Within r²SCAN, Pb2Ge3C (Cm) is found to have a mean first-shell distance at the Pb site of 2.375 angstrom.